crystal & symmetry & functional & result \\
\hline
Ge$_2$Si$_3$C$_3$Sn$_2$ & P3m1, No. 156 & rVV10 & cell volume V 172.5 Å³; number of formula units Z 1 \\
TiV6Mo3 & P21/m & r2SCAN meta-GGA & volume of the unit cell 286.2 Å³; number of atoms in the cell 20 \\
CuGaCl4 & I-4 & HSE06 hybrid DFT & conventional cell volume 340.1 Å³; number of formula units Z 2 \\
PdNiSn2 & P21/m & PET-OMat-S (machine-learned potential) & unit cell volume (Z = 2) 148.5 Å³ \\
Ge$_3$C$_2$ & Imm2, No. 44 & SevenNet-l3i5 (machine-learned potential) & volume of the conventional unit cell 280.7 Å³; number of formula units Z 4 \\
BeO2 & Pa-3 & HSE06 hybrid DFT & volume of the conventional unit cell 77.49 Å³; number of atoms in the cell 12; volume per atom 6.458 Å³ \\
ZrTi$_3$Si$_4$ & Pmmn, No. 59 & r2SCAN meta-GGA & conventional cell volume 248.5 Å³; number of formula units Z 2 \\
3C-SiC & - & DFT-LDA & unit cell volume (8 atoms) 81.70 Å³ \\
Y$_2$NiPt$_4$Ga$_3$ & P$\bar{4}$m2, No. 115 & r2SCAN meta-GGA & cell volume V 177.9 Å³; number of formula units Z 1 \\
MoRuB$_4$ & P$\bar{6}$m2, No. 187 & r2SCAN meta-GGA & unit cell volume (6 atoms) 54.96 Å³; volume per atom 9.160 Å³ \\
antifluorite Li$_2$Se & Fm$\bar{3}$m, No. 225 & MACE-MPA-0 (machine-learned potential) & volume of the unit cell 221.4 Å³; number of formula units Z 4 \\
ordered Ta$_{0.25}$Nb$_{0.75}$N & R$\bar{3}$m, No. 166 & revTPSS & volume of the unit cell (hexagonal axes, 24 atoms) 256.4 Å³; volume per atom 10.68 Å³ \\
Mo$_2$NiRu & Pmmn, No. 59 & r2SCAN meta-GGA & unit cell volume (8 atoms) 109.8 Å³ \\
MoPdGeSi & Pmn2$_1$, No. 31 & r2SCAN meta-GGA & unit cell volume (8 atoms) 121.8 Å³ \\
LiMgAg2 & P4/mmm & PET-OMat-S (machine-learned potential) & cell volume 69.96 Å³; number of formula units Z 1; volume per atom 17.49 Å³ \\
PuZrN$_2$ & I4$_1$/amd, No. 141 & r2SCAN meta-GGA & unit cell volume 215.7 Å³; number of atoms in the cell 16 \\